Crystal  Space group  lab value  Method  S_vib at 50 K [J/(mol K)]  S_vib at 100 K [J/(mol K)]  S_vib at 200 K [J/(mol K)]  S_vib at 298 K [J/(mol K)]  S_vib at 600 K [J/(mol K)]  S_vib at 1000 K [J/(mol K)]
KPd2O3  R-3m  -  r2SCAN  11.4  37.2  88.8  131.4  223.8  297.0
BaAg2Sn2  I4/mmm  -  r2SCAN  51.5  115.5  194.5  243.0  329.5  393.0
magnesium pyrovanadate (Mg2V2O7)  C2/c  Mg2V2O7 (triclinic, P-1): standard entropy 200.4 J/(mol K) (298 K)  r2SCAN  14  48  129  198  355  486
CsTmCdTe3  Cmcm  -  r2SCAN+rVV10  64.8  141.6  237.0  295.2  399.0  475.2
CaAl2Si2-type BaMg2As2  -  -  r2SCAN+rVV10  17.5  57.5  123.5  169.0  253.5  316.5
B2 cobalt monoaluminide (CoAl)  Pm-3m  standard entropy 54.4 J/(mol K) (cubic, 298 K)  r2SCAN  0.8  6.8  25.0  40.8  72.8  97.6
strontium tellurite (SrTeO3)  P21/c  -  r2SCAN  14.0  44.0  95.0  133.0  210.0  271.5
V4SiTe4S4  F-43m  -  r2SCAN  40  130  285  396  611  774